compound & space group & theory & remark & net magnetic moment [μB/formula unit] \\
\hline
ruthenium phosphide Ru2P3 & C2/m & r²SCAN+rVV10 & - & 0.00 \\
NaBa4Sb3O12 & Im-3m & r²SCAN+rVV10 & - & 0.00 \\
MnTa4C2S4 & P2/m & r²SCAN+rVV10 & - & 0.00 \\
Ba5Ga4Se10 & C2 & DFT-r2SCAN & - & 0.00 \\
Bi2Po2Te & R-3m & rev-vdW-DF2 & - & 0.00 \\
cesium copper palladium sulfide Cs4Cu2PdS6 & P-1 & r²SCANh & - & 0.00 \\
FeBe3 & P3m1 & DFT-r2SCAN & - & 0.00 \\
GaTiO3I & R-3 & DFT-r2SCAN & - & 0.00 \\
lanthanum tungsten nitride La3W2N7 & Fmm2 & DFT-PBE & - & 0.00 \\
manganese iron phosphide MnFeP2 & Pmn2_1 & AM05 & - & 0.79 \\
vanadium tin antimonide V6SnSb & Amm2 & DFT-r2SCAN & - & 0.26 \\
mu-Ta7Fe6 & - & DFT-r2SCAN & other calculations of this phase find no net moment & 9.4 \\
Ru2Ni2Co & Immm & DFT (LDA) & another spin order may be lower & 0.84 \\
C18H5 & P2/m & r²SCAN+rVV10 & - & 0.00 \\
CsRbPtCd & F-43m & DFT-r2SCAN & - & 0.00 \\
Hf3FeCo2 & P4/mmm & DFT-PBEsol & doubtful; another spin order may be lower & 1.31 \\
Ni9ZnBi2 & P4/mmm & r²SCAN+SOC & another spin order may be lower & 0.91 \\
neodymium tungsten oxide Nd6WO12 & R-3 & DFT-r2SCAN & 4f moments left out & 0.00 \\
LaCuSb2O7Cl & P4/mmm & DFT-HSE06 & another spin order may be lower & 1.03 \\
magnesium vanadium tantalum nitride Mg2VTaN4 & P2/m & BEEF-vdW & - & 0.00 \\
In4Se3 & Pmma & DFT-r2SCAN & - & 0.00 \\
GdZnAsO & P4/nmm & v2-sregTM & other calculations of this phase find no net moment & 7.00 \\
chalcopyrite CuGaTe2 & I-42d & DFT-PBE & - & 0.00 \\
La(N3)3 & P-1 & DFT-r2SCAN & - & 0.00 \\